Calculated properties

r2SCAN run on Ti4Mo2Si5 (Ibam) finished: average imaginary part of the interband relative permittivity (800–2500 nm) = 35
r2SCAN run on CuZn7 (P-6m2) finished: average imaginary part of the interband relative permittivity (800–2500 nm) = 14
r2SCAN run on La2Rh2AuSi3 (Amm2) finished: average imaginary part of the interband relative permittivity (800–2500 nm) = 25
r2SCAN run on SrCuSi3 (I4mm) finished: average imaginary part of the interband relative permittivity (800–2500 nm) = 20